Crystal, Symmetry, System, Theory, Remark, Result
Al2Si2O7, C2/c, "(11-1) surface, ending in 2 O over AlO, from the bulk band edges", hybrid DFT (HSE06), -, surface electron affinity 2.0 eV
thortveitite-type indium digermanate, -, "Ge–In antisite pair, charge: 0", DFT (r2SCAN), -, energy to exchange two nearby atoms 2.34 eV
Ti2ZnC, R-3m, -, DFT (r2SCAN), -, bulk modulus 132 GPa
hexagonal LiNi6Si6, P6/mmm, -, DFT (r2SCAN), -, permittivity at 633 nm (ε1) -1.5; permittivity at 633 nm (ε2) 15
rhombohedral MgAl10O16(11-20), R3m, "terminated by a half layer of Al4O8, with MgAl6O8 beneath, from the bulk band edges", hybrid DFT (HSE06), -, surface ionization energy 7.8 eV
orthorhombic CaAgTlIn, Pnma, -, DFT (r2SCAN), -, volume 25 Å³ per atom
rhombohedral NaTbSe2, R-3m, evaluated at temperature T = 300 K, r2SCAN+rVV10, -, lattice thermal conductivity within one 100 nm grain (a) 3.9 W/(m K); lattice thermal conductivity within one 100 nm grain (b) 3.9 W/(m K); lattice thermal conductivity within one 100 nm grain (c) 1.2 W/(m K)
InSe(0001) (P-6m2) covered by Nb2GaC(0001) (P6_3/mmc), -, -, r2SCAN+rVV10 with HSE06 band edges, this method failed a lab check: a barrier's change between two metals on one substrate, electron barrier 0.54 eV; hole barrier 0.56 eV
hexagonal NdHg2, P6/mmm, -, DFT (r2SCAN), -, bulk modulus 66 GPa
hexagonal Sr2(NO3)(OH)3, P-62m, -, r2SCAN+rVV10, -, shear modulus 21 GPa; Young's modulus 57 GPa
monoclinic Zr2W3B3, P2_1/m, -, DFT (r2SCAN), -, density 12.12 g/cm³; energy above competing phases 75 meV/atom; cohesive energy 7.28 eV/atom; states at Fermi level 0.29 per eV per atom
Sr5Ag2Ga, I4/mcm, -, DFT (r2SCAN), -, plasma frequency 2.23 eV; rms Fermi velocity 3.23 ×10⁵ m/s; resistivity times mean free path 34.1 ×10⁻¹⁶ Ω m²; lowest plasma frequency 2.19 eV; highest plasma frequency 2.25 eV; resistivity times mean free path along best axis 33.0 ×10⁻¹⁶ Ω m²
monoclinic strontium yttrium tantalate, C2/m, -, DFT (r2SCAN), -, "electrons per atom (filled shells, Y 4d) 1.3; band centre from the valence band top (filled shells, Y 4d) -2.22 eV; electrons per atom (filled shells, Ta 5d) 2.3; band centre from the valence band top (filled shells, Ta 5d) -3.14 eV; electrons per atom (filled shells, O 2p) 5.1; band centre from the valence band top (filled shells, O 2p) -1.59 eV"
tetragonal V5Pt3, P-4m2, -, DFT (r2SCAN), without LO-TO splitting, highest zone-center phonon frequency 295 cm⁻¹
Rb3CaCu2F9, C2, -, r2SCAN+U, -, energy above hull 15 meV/atom; density 4.36 g/cm³
orthorhombic chromium thiobromide, Pmmn, evaluated at temperature T = 300 K, r2SCAN+rVV10, -, median free path (heat carriers) 32 nm; median speed (heat carriers) 2.6 km/s; median lifetime (heat carriers) 12 ps
tetragonal BaAgGa3, I4mm, -, AM05, doubtful: it includes the strain energy of another functional's geometry, formation energy -0.4 eV per atom
Zn4Se3S, R3m, interstitial H, r2SCAN with HSE06 band edges, -, transition level above valence band (+1/-1) 1.56 eV; transition level below conduction band (+1/-1) 0.91 eV
Li3Rh2Zn, Fddd, -, DFT (r2SCAN), -, states at the Fermi level per eV per atom of its element (Rh 4d) 0.75; states at the Fermi level per eV per atom of its element (Zn 3d) 0.013
monoclinic Sc2Fe2C3, C2/m, -, DFT (r2SCAN), -, net magnetic moment 0.0 μB per atom
hexagonal Cs3Al2F9, P6_3/mmc, -, DFT (r2SCAN), -, rms displacement along one axis at 298 K (Cs) 0.144 Å; rms displacement along one axis at 298 K (Al) 0.116 Å; rms displacement along one axis at 298 K (F) 0.139 Å
tetragonal BaAgSeF, P4/nmm, -, DFT (r2SCAN), -, energy above hull 0.0 meV/atom; cohesive energy 4.36 eV/atom; density 6.33 g/cm³
monoclinic fergusonite lutetium orthoniobate, -, V(Lu), hybrid DFT (HSE06), -, transition level above valence band (+2/+1) 1.18 eV; transition level below conduction band (+2/+1) 4.05 eV; transition level above valence band (+1/0) 1.18 eV; transition level below conduction band (+1/0) 4.05 eV; transition level above valence band (0/-1) 1.38 eV; transition level below conduction band (0/-1) 3.85 eV
monoclinic AgCu4NiAl2, Pm, -, DFT-PBEsol, -, calculated band gap 0.0 eV